Compound; Space group; Functional; Unit cell volume (12 atoms) [Å³]
SnTaO3F; Pc; r2SCAN+rVV10; 187.3